Calculated properties

According to r²SCAN, Fe$_{5}$SiSb$_{2}$ (space group I4/mcm, #140) has a unit cell volume of 451.8 Å³ and a number of formula units Z of 4.
At the r2SCAN+rVV10 level, ZrBeB (space group P6$_{3}$/mmc, #194) shows a unit cell volume of 70.08 Å³ and a number of atoms in the cell of 6.
According to PBE, BaPtZnGa (space group R3m, #160) has a unit cell volume (hexagonal axes) of 300.0 Å³ and a number of formula units Z of 3.
According to LDA, Sr$_{2}$TiRuO$_{6}$ (space group P4/mmm, #123) has a unit cell volume (10 atoms) of 115.4 Å³.
At the r²SCAN level, Sc$_{5}$Si$_{3}$ (space group P6$_{3}$/mcm, #193) shows a unit cell volume of 314.4 Å³ and a number of formula units Z of 2.
According to PBEsol, FePd (space group Pm-3m) (remark: not the ground state) has a unit cell volume (Z = 1) of 26.97 Å³.
According to OFR2, MnSnNi$_{6}$ (space group Fm$\bar{3}$m, #225) has a unit cell volume (Z = 4) of 375.1 Å³ and a volume per atom of 11.72 Å³.
According to AM05, Au$_{2}$PdSn (space group P$\bar{6}$m2, #187) has a unit cell volume of 80.93 Å³, a number of atoms in the cell of 4 and a volume per atom of 20.23 Å³.
According to rev-vdW-DF2, Ga$_{2}$B$_{2}$N$_{3}$P (space group R3m, #160) has a unit cell volume (hexagonal axes, Z = 3) of 247.6 Å³ and a volume per atom of 10.32 Å³.
According to r2SCAN+rVV10, BaCrSe$_{2}$ (space group P4/nmm, #129) has a unit cell volume (8 atoms) of 217.4 Å³.
At the r²SCAN level, ScZr$_{2}$Ga$_{2}$ (space group P4/mbm, #127) shows a unit cell volume (10 atoms) of 200.3 Å³.
According to PBE, CsInCl$_{3}$ (space group I4/m, #87) has a unit cell volume (100 atoms) of 3401 Å³.
According to PBEsol+D3(BJ), CsLi$_{2}$Cl$_{3}$ (space group Immm, #71) has a unit cell volume (12 atoms) of 269.7 Å³.
According to PBEsol, L12 Ni$_{3}$Fe (space group Pm$\bar{3}$m, #221) has a unit cell volume (4 atoms) of 42.39 Å³.
According to SevenNet-l3i5 (machine-learned potential), In2GaYN4 (space group I-4) has a unit cell volume (16 atoms) of 247.1 Å³.
At the PBE level, FeNiGeSi (space group P2$_{1}$, #4) shows a unit cell volume of 95.34 Å³ and a number of formula units Z of 2.
According to vdW-DF2, ilmenite cadmium metastannate has a unit cell volume (hexagonal axes) of 429.8 Å³, a number of formula units Z of 6 and a volume per atom of 14.33 Å³.
At the r²SCAN level, Fe$_{14}$CoSi (space group Cmmm, #65) shows a unit cell volume of 370.9 Å³ and a number of formula units Z of 2.
According to MACE-MPA-0+D3(BJ) (machine-learned potential), CaZn$_{2}$SeO$_{6}$ (space group R3, #146) has a unit cell volume (hexagonal axes, 30 atoms) of 337.6 Å³.
According to PBE, WCO (space group C2/m, #12) has a unit cell volume (12 atoms) of 115.5 Å³ and a volume per atom of 9.629 Å³.
At the CHGNet 0.3.0 (machine-learned potential) level, BaNi$_{2}$P$_{2}$ (space group I4/mmm, #139) shows a unit cell volume (10 atoms) of 185.4 Å³.
At the mBEEF level, ZrTaAl (space group P63/mmc) shows a unit cell volume (Z = 2) of 109.1 Å³.
At the r2SCAN+rVV10 level, scandium oxide fluoride (space group Pmmn, #59) shows a unit cell volume (Z = 2) of 68.88 Å³.
According to SevenNet-0 (machine-learned potential), InGaAlN$_{3}$ (space group Cm, #8) has a unit cell volume of 306.0 Å³ and a number of atoms in the cell of 24.
According to HISS, Zn$_{3}$HgSn$_{8}$ (space group Pm$\bar{3}$m, #221) has a unit cell volume of 310.7 Å³, a number of formula units Z of 1 and a volume per atom of 25.89 Å³.
At the PBEsol level, B2 AuZn shows a unit cell volume (Z = 1) of 30.50 Å³.
At the PET-OMat-S (machine-learned potential) level, FeNi$_{9}$Pd$_{2}$ (space group P4/mmm, #123) shows a unit cell volume (12 atoms) of 140.0 Å³.
At the r2SCAN+rVV10 level, Cs2NaInAt6 (space group Fm-3m) shows a unit cell volume (Z = 4) of 1858 Å³.
At the PBEsol level, La$_{3}$AuGa$_{5}$ (space group P$\bar{6}$2m, #189) shows a unit cell volume (9 atoms) of 201.5 Å³.
According to r²SCAN, LaPt$_{3}$Al$_{2}$ (space group P6/mmm, #191) has a unit cell volume of 108.9 Å³ and a number of atoms in the cell of 6.
At the PBE level, AcRh$_{2}$Zn$_{2}$ (space group I4/mmm, #139) shows a unit cell volume (10 atoms) of 197.2 Å³.
According to LDA, Ge$_{2}$SSe (space group Pmc2$_{1}$, #26) has a unit cell volume of 164.0 Å³, a number of atoms in the cell of 8 and a volume per atom of 20.50 Å³.